Crystal & Space group & Method & Density of states effective mass for electrons mde with the HSE06 hybrid functional [m_e] \\
\hline
Mg2InTaO6 & R3 & HSE06 with spin-orbit coupling where it matters, at 300 K & 2.41 \\